First-principles data

1. KBiF4 (P21/m): r²SCAN magnetic moment 0.00 μB per formula unit
2. orthorhombic BaYbY2O5 (Cmcm, No. 63): GGA-PBE magnetic moment 0.1 μB per formula unit
3. tetragonal Al6MoWCo4 (I4/mmm, No. 139): MS2 (remark: another spin order may be lower) magnetic moment per formula unit 2.10 μB
4. orthorhombic Sr3Os2MnO9 (Cmcm, No. 63): r²SCAN total magnetic moment 0.00 μB/formula unit
5. ScMgNiRh (F-43m): r²SCAN magnetic moment per formula unit 0.00 μB
6. Hf2ZrVN4 (Pmmm): r²SCAN (remark: another spin order may be lower) magnetic moment 2.14 μB/formula unit
7. Ag10CoNi (I4/mmm): GGA-PBEsol (remark: another spin order may be lower) magnetic moment 1.90 μB/formula unit
8. rhombohedral MgSiH6 (R-3, No. 148): r²SCAN total magnetization 0.00 μB per formula unit